r2SCAN run on La16MnPd31B32C16 (space group I-42m) (remark: the magnetic order is undecided) finished: magnetic moment = 2.09 μB/formula unit
r2SCAN run on orthorhombic Sn₂CeLi (space group Cmcm, orthorhombic) finished: magnetic moment = 0.00 μB/formula unit
r2SCAN run on TbMnSi (space group P4/nmm) (remark: 4f moments left out) finished: magnetic moment = 0.00 μB/formula unit
LDA run on cubic NpY₃H₈ (space group Pm-3m, cubic) (remark: not the ground state) finished: magnetic moment = 3.85 μB/formula unit
rVV10 run on trigonal iron triiodide (space group P-31m, trigonal) (remark: other calculations of this phase find no net moment) finished: magnetic moment = 1.0 μB/formula unit
r2SCAN+D3(BJ) run on triclinic Pt₂V₂S₆TeSe (space group P1, triclinic) (remark: another spin order may be lower) finished: magnetic moment = 1.99 μB/formula unit
r2SCAN run on tetragonal Nb₂ZrO₆ (space group P4₂/mnm, tetragonal) finished: magnetic moment = 0.00 μB/formula unit
r2SCAN run on orthorhombic NiCo₅HfGe₆ (space group Cmm2, orthorhombic) (remark: doubtful: the run may have ended in a false, metastable or unconverged electronic or spin state; another spin order may be lower) finished: magnetic moment = 4.10 μB/formula unit